Calculated properties

Sn₅S₂Se₂Te (R3m, no. 160) | r²SCAN | unit cell volume (hexagonal axes): 830.9 Å³ | number of formula units Z: 3
NaSbTe₂ (R3̄m, no. 166) | r²SCAN | conventional cell volume (hexagonal axes, 12 atoms): 380.2 Å³
W₃S₂Te₂Se₂ (Imm2, no. 44) | rev-vdW-DF2 | cell volume (36 atoms): 789.9 Å³
rubidium magnesium antimonide RbMgSb (P4/nmm, no. 129) | GGA-PBEsol | conventional cell volume (6 atoms): 199.7 Å³
potassium cerium yttrium sulfide K₃Ce₂YS₆ (C2/m, no. 12) | r2SCAN+rVV10 | volume of the conventional unit cell (24 atoms): 651.4 Å³ | volume per atom: 27.14 Å³
Ni2Au (I4/mmm) | EAM (force field) | cell volume (Z = 2): 78.14 Å³
bcc La | r²SCAN | cell volume (2 atoms): 76.53 Å³ | volume per atom: 38.26 Å³
CaBiTe₂Br (C2/m, no. 12) | MACE-MPA-0 (machine-learned potential) | volume of the unit cell: 771.0 Å³ | number of atoms in the cell: 20
W₂Co₃Ni₃ intermetallic (R32, no. 155) | EAM (force field) | unit-cell volume (hexagonal axes, Z = 3): 301.6 Å³
LiFePO4 (Pnma) | PBE0 | unit-cell volume: 290.9 Å³ | number of atoms in the cell: 28
AlB₃N₂P₂ (P3m1, no. 156) | rev-vdW-DF2 | unit cell volume: 92.80 Å³ | number of atoms in the cell: 8 | volume per atom: 11.60 Å³
SrIF (Pnma) | HSEsol | cell volume (12 atoms): 326.9 Å³ | volume per atom: 27.24 Å³
Ti2Te (I4/mmm) | AM05 | unit cell volume: 106.6 Å³ | number of atoms in the cell: 6 | volume per atom: 17.76 Å³
NaAgPuCl6 (P-31c) | r2SCAN+U | unit cell volume: 480.4 Å³ | number of formula units Z: 2
NaInGeS₄ (I4̄, no. 82) | MACE-MPA-0+D3(BJ) (machine-learned potential) | unit-cell volume: 360.7 Å³ | number of formula units Z: 2
TiFePt2 (I4/mmm) | GGA-PBEsol | unit cell volume: 112.1 Å³ | number of formula units Z: 2
Au3CuAg2 (C2/m) | HSE12s+SOC | conventional cell volume (Z = 2): 200.0 Å³ | volume per atom: 16.66 Å³
Zr₂NTe (R3m, no. 160) | r²SCAN | conventional cell volume (hexagonal axes): 212.8 Å³ | number of formula units Z: 3
Hf5TaSiC3 (P3m1) | GGA-PBEsol | volume of the conventional unit cell: 156.1 Å³ | number of formula units Z: 1 | volume per atom: 15.61 Å³
LaMn2ThTe8 (P4mm) | r2SCAN+rVV10 | volume of the conventional unit cell (12 atoms): 388.2 Å³
InGaAl₂P₃As (Pmm2, no. 25) | GFN1-xTB (tight binding) | unit cell volume: 181.8 Å³ | number of formula units Z: 1
sodium platinum fluoride Na₃PtF₇ (Cm, no. 8) | r²SCAN | unit cell volume (Z = 2): 298.8 Å³ | volume per atom: 13.58 Å³
Hf₃Zr₂TiAg₆ intermetallic (Cmm2, no. 35) | MS-PBEl | unit-cell volume (24 atoms): 457.1 Å³
cadmium tin bismuth antimonide Cd₂Sn₂BiSb₃ (C2, no. 5) | PET-MAD-S 1.6 (machine-learned potential) | unit cell volume: 570.4 Å³ | number of formula units Z: 2
Mg₇H₁₀F₄ (C2/m, no. 12) | HSE | unit-cell volume (42 atoms): 659.0 Å³ | volume per atom: 15.69 Å³
Cu₂CdSiS₄ (Pc, no. 7) | r2SCAN+rVV10 | conventional cell volume: 302.9 Å³ | number of atoms in the cell: 16
Ni₂Cu₃Al₃ intermetallic (P6̄m2, no. 187) | EAM (force field) | volume of the conventional unit cell: 115.1 Å³ | number of atoms in the cell: 8
magnesium lanthanum silver silicide MgLaAgSi₂ (I4̄m2, no. 119) | HSE | conventional cell volume (10 atoms): 203.8 Å³
palladium boride PdB (Cmcm, no. 63) | GGA-PBEsol | cell volume V: 81.16 Å³ | number of formula units Z: 4
Mn3PtNi2 (Cmmm) | GGA-PBEsol (remark: not the ground state) | cell volume V (12 atoms): 153.6 Å³
AgSnBi intermetallic (R3̄m, no. 166) | SevenNet-l3i5 (machine-learned potential) | volume of the unit cell (hexagonal axes, Z = 6): 545.6 Å³
Sc4ZrLi5 (P4/mmm) | BEEF-vdW | conventional cell volume (10 atoms): 205.3 Å³